Crystal & Space group & System & Theory & Remark & Electron effective mass [m_e] & lab value \\
\hline
HfCu$_2$Ba$_2$SeS$_4$ & C2/m & - & r2SCAN & doubtful: the gap is so narrow that the bands may be inverted & 0.45 & - \\
Na2ZnBe2O4 & C2/m & - & r2SCAN & - & 0.44 & - \\
CdGeO$_3$ & R$\bar{3}$c & - & PBEsol+D3 & - & 0.18 & - \\
Mn$_2$BaO$_4$ & P2$_1$/m & - & r²SCAN+U & - & 2.40 & - \\
MoGdN$_3$ & Cmcm & - & r2SCAN & - & 0.89 & - \\
ordered Mg$_{0.25}$Cd$_{0.25}$Hg$_{0.5}$S & Cm & - & MGGAC & - & 0.17 & - \\
Zn$_3$HoP$_3$ & P6$_3$/mmc & - & r2SCAN & - & 0.49 & - \\
Re$_2$Tl$_3$OBr$_{10}$ & I4/mmm & - & r²SCAN+rVV10 & - & 4.70 & - \\
HgS & Pnma & - & v2-sregTM & doubtful & 0.65 & HgS (β, F-43m): electron mass 0.028 m_e \\
C$_2$H$_8$AuClN$_4$S$_2$ & C2/c & - & r²SCAN+rVV10 & - & 1.30 & - \\
WCaBa$_2$O$_6$ & I4/m & - & r2SCAN & - & 0.90 & - \\
Sb$_2$TeO$_6$ & Cmce & - & TASK & - & 0.44 & - \\
Ca$_3$Rb$_4$F$_{10}$ & I4/mmm & - & r2SCAN & - & 0.62 & - \\
Rb2ScPuSe4 & P2/m & - & r²SCAN+rVV10 & - & 14.00 & - \\
AlCa$_2$LiO$_4$ & I$\bar{4}$2m & - & TASK & - & 0.53 & - \\
PbB$_2$SeS$_3$ & C2 & - & r2SCAN & - & 0.84 & - \\
Ba2HgSOBr2 & Cm & - & PBEsol & - & 0.56 & - \\
InNaCl$_3$ & R3 & - & r²SCAN+rVV10 & - & 2.00 & - \\
AlNaSiO$_4$ & Pca2$_1$ & - & r2SCAN & - & 0.50 & - \\
GaNa$_2$I$_3$ & C2/c & - & PBEsol & doubtful & 0.44 & - \\
Sn$_2$CuBa$_2$F$_{14}$ & C2/c & - & r2SCAN & - & 24.00 & - \\
Cs2CoU3O12 & R-3m & - & r²SCAN+U & - & 25.00 & - \\
NaCaAlF6 & P321 & - & r2SCAN & - & 0.58 & - \\
ordered Mg$_{0.5}$Hg$_{0.5}$SnP$_2$ & I$\bar{4}$ & - & r²SCAN, without spin-orbit coupling, over all directions & - & 0.10 & - \\
BeLi$_2$Si & F$\bar{4}$3m & - & PBEsol & - & 0.43 & - \\
Na$_2$SiMoN$_4$ & I$\bar{4}$ & in the Na$_2$GeMoN$_4$ lattice & r²SCAN-L & - & 1.55 & - \\
Zr$_2$BiNaO$_6$ & R3 & - & MGGAC & - & 0.66 & - \\
Cs3Mg2H7 & I4/mmm & - & r2SCAN & - & 0.75 & - \\
NbYON$_2$ & Pmc2$_1$ & - & r2SCAN & - & 1.20 & - \\
SnH$_4$ & I$\bar{4}$3m & - & SCAN+rVV10 & - & 0.88 & - \\
C$_{16}$H$_{22}$Br$_6$F$_2$N$_2$Pb & P$\bar{1}$ & - & r²SCAN+D3(BJ) & doubtful: two programs disagree under rVV10 & 2.52 & - \\
GaNaSbH & P3m1 & - & r2SCAN & - & 0.25 & - \\